DFT results

Compound  Space group  Case  Theory  Result
FePd2Se2  Ibam  -  r²SCAN  volume scaling exponent of the magnetic moment 1.06; bulk modulus under hydrostatic loading 91.4 GPa
GaAl3N4  Pmn21  Si on Ga's site  r²SCAN with HSE06 band edges  charge-state transition level (0/+1) referenced to the VBM 4.91 eV; charge-state transition level (0/+1) under the CBM 0.06 eV
V8Ga3  C2/m  -  r²SCAN  ħω_p 1.78 eV; square root of the mean-square Fermi velocity 1.56 ×10⁵ m/s; electrical resistivity times electron MFP 27.2 ×10⁻¹⁶ Ω m²; ħω_p,min 1.11 eV; ħω_p (max) 2.38 eV; ρλ product along the best axis 16.6 ×10⁻¹⁶ Ω m²
K3P  P63/mmc  -  r²SCAN+rVV10  average partial charge on potassium by Bader partitioning 0.69 e; average partial charge on phosphorus by Bader partitioning -2.08 e